crystal  space group  system  functional  result  experimental value
Sr$_{2}$PdAl$_{2}$  C2/c  -  r²SCAN  energy above the ground-state hull 37 meV per atom; cohesive energy E$_{c}$ 3.47 eV/atom; electronic density of states at the Fermi level N(E$_{F}$) 0.48 per eV per atom; bare electronic specific heat coefficient γ 5.70 mJ/(mol K²); ρ 4.11 g/cm3  -
ordered Hf$_{0.875}$Ti$_{0.125}$O$_{2}$  P$\bar{1}$  -  r²SCAN  heat capacity at 50 K and constant volume 7.8 J/(mol K); heat capacity at 100 K and constant volume 21.9 J/(mol K); heat capacity at 200 K and constant volume 43.8 J/(mol K); heat capacity at 298 K and constant volume 56.1 J/(mol K); heat capacity at 600 K and constant volume 69.0 J/(mol K); heat capacity at 1000 K and constant volume 72.6 J/(mol K)  -
La$_{2}$Ce$_{3}$AcN$_{6}$  C2/m  -  r²SCAN  energy above the ground-state hull 12 meV per atom; cohesive energy E$_{c}$ 5.90 eV/atom; electronic density of states at the Fermi level N(E$_{F}$) 0.59 per eV per atom; bare electronic specific heat coefficient γ 16.7 mJ/(mol K²); ρ 7.89 g/cm3; formation enthalpy with spin-orbit coupling -1.570 eV/atom  -
ScRuAl  I4mm  -  r²SCAN  energy above the ground-state hull 3 meV per atom; cohesive energy E$_{c}$ 5.33 eV/atom; electronic density of states at the Fermi level N(E$_{F}$) 0.05 per eV per atom; bare electronic specific heat coefficient γ 0.33 mJ/(mol K²); ρ 5.85 g/cm3  -
TaCoPtAl  Pmma  -  PBEsol+DMFT  Sommerfeld coefficient 11.224 mJ/(mol K²)  -
Ti4Ir5In  P4/mmm  -  r²SCAN  energy above the ground-state hull 107 meV per atom; cohesive energy E$_{c}$ 6.43 eV/atom; electronic density of states at the Fermi level N(E$_{F}$) 1.01 per eV per atom; bare electronic specific heat coefficient γ 23.9 mJ/(mol K²); ρ 13.7 g/cm3; formation enthalpy with spin-orbit coupling -0.745 eV/atom  -
β-ZrSi  Cmcm  -  r²SCAN  lowest optical phonon frequency at Γ (imaginary shown as negative) 159.9 cm⁻¹; mean coefficient of linear thermal expansion at T = 300 K 7.393 10⁻⁶/K; thermodynamic Grüneisen parameter γ$_{th}$ at 300 K 1.587; heat capacity at constant pressure (300 K) 44.54 J/(mol K); S(298.15 K) 47.64 J/(mol K)  ZrSi (phase not stated): linear thermal expansion coefficient = 8.3 10⁻⁶/K
Nb$_{6}$C$_{2}$ON$_{3}$  Cm  -2.4% (001) biaxial strain  PBEsol+DMFT  Sommerfeld coefficient 4.80 mJ/(mol K²)  -